r²SCAN gives Sc2CoNiAl4 (Amm2) an energy above the hull (EAH) of 12 meV/atom, an E_coh per atom of 4.57 eV atom⁻¹, a N(EF) of 0.59 per eV per atom, a bare Sommerfeld coefficient of 11.04 mJ/(mol K²) and a theoretical density of 4.16 g cm⁻³.

r²SCAN gives In2PdPt3Y2 (P3m1) an energy above the hull (EAH) of 0.0 meV/atom, an E_coh per atom of 5.31 eV atom⁻¹, a N(EF) of 0.57 per eV per atom, a bare Sommerfeld coefficient of 10.80 mJ/(mol K²), a theoretical density of 11.3 g cm⁻³ and a spin-orbit-corrected formation energy per atom of -1.009 eV atom⁻¹.

r²SCAN predicts that AsGaPd5 (P4/mmm) has an energy above the hull (EAH) of 0.0 meV/atom, an E_coh per atom of 4.25 eV atom⁻¹, a N(EF) of 0.12 per eV per atom, a bare Sommerfeld coefficient of 2.03 mJ/(mol K²) and a theoretical density of 10.42 g cm⁻³.

r²SCAN gives BiO3Sr (P21/c) a vibrational contribution to the entropy at 50 K of 14.5 J/(mol K), a vibrational contribution to the entropy at 100 K of 44.5 J/(mol K), a vibrational contribution to the entropy at 200 K of 98.0 J/(mol K), a vibrational contribution to the entropy at 298 K of 139.0 J/(mol K), a vibrational contribution to the entropy at 600 K of 219.5 J/(mol K) and a vibrational contribution to the entropy at 1000 K of 281.5 J/(mol K).

r²SCAN gives BaIrNa (R-3m) an energy above the hull (EAH) of 24 meV/atom, an E_coh per atom of 3.60 eV atom⁻¹, a N(EF) of 0.65 per eV per atom, a bare Sommerfeld coefficient of 4.56 mJ/(mol K²), a theoretical density of 4.90 g cm⁻³ and a spin-orbit-corrected formation energy per atom of -0.189 eV atom⁻¹.

r²SCAN predicts that Pd7SnSe2 (I4/mmm) has an energy above the hull (EAH) of 83 meV/atom, an E_coh per atom of 3.99 eV atom⁻¹, a N(EF) of 0.60 per eV per atom, a bare Sommerfeld coefficient of 14.2 mJ/(mol K²), a theoretical density of 9.97 g cm⁻³ and a spin-orbit-corrected formation energy per atom of -0.281 eV atom⁻¹.

PBEsol+DMFT gives CaCoNiSn2 (I-4m2) a Sommerfeld constant of 18.405 mJ/(mol K²).

PBEsol+DMFT predicts that VSe (vanadium(II) selenide) (Pnma) has a Sommerfeld constant of 3.602 mJ/(mol K²).

r²SCAN predicts that Ru4SnY5 (P4/mmm) has an energy above the hull (EAH) of 62 meV/atom, an E_coh per atom of 5.31 eV atom⁻¹, a N(EF) of 0.47 per eV per atom, a bare Sommerfeld coefficient of 11.0 mJ/(mol K²), a theoretical density of 7.67 g cm⁻³ and a spin-orbit-corrected formation energy per atom of -0.405 eV atom⁻¹.

a learned potential, harmonic, on a structure that the potential relaxed and DFT didn't gives Ba6Hf5O18Ti (P4/mmm) an upper-to-lower edge frequency ratio of the lowest phonon band gap (machine-learning potential, 1 if no gap) of 1.16, a MLIP zero-point energy E_ZPE of 53.9 meV/atom and a vibrational contribution to the entropy at T = 298 K (ML potential) of 747 J/(mol K).

PBEsol+DMFT predicts that Co3La2Ru (P63/mmc) has a Sommerfeld constant of 16.452 mJ/(mol K²).

r²SCAN predicts that EuGe2Ni2 (I4/mmm) has an energy above the hull (EAH) of 0.0 meV/atom, an E_coh per atom of 4.45 eV atom⁻¹, a N(EF) of 0.84 per eV per atom, a bare Sommerfeld coefficient of 9.95 mJ/(mol K²) and a theoretical density of 8.16 g cm⁻³.

r²SCAN gives arsenopyrite-type RuSSb a lowest zone-center optical phonon frequency (negative if imaginary) of 109.0 1/cm, a mean linear thermal expansivity at 300 K of 6.640 ×10⁻⁶ K⁻¹, a Grüneisen γ(300 K) of 1.427, an isobaric heat capacity Cp at T = 300 K of 67.44 J/(mol K) and an entropy S at T = 298.15 K of 77.34 J/(mol K).

PBEsol+DMFT predicts that FeNb4Ta (C2/m) has a Sommerfeld constant of 13.644 mJ/(mol K²).

r²SCAN predicts that OSe2VY (C2/m) has a vibrational contribution to the entropy at 50 K of 13.0 J/(mol K), a vibrational contribution to the entropy at 100 K of 46.5 J/(mol K), a vibrational contribution to the entropy at 200 K of 105.5 J/(mol K), a vibrational contribution to the entropy at 298 K of 148.5 J/(mol K), a vibrational contribution to the entropy at 600 K of 230.5 J/(mol K) and a vibrational contribution to the entropy at 1000 K of 293.5 J/(mol K).

r2SCAN, harmonic, at constant volume gives La2Rh3Si5 (Ibam) a harmonic heat capacity at 298 K by r2SCAN of 227 J/(mol K).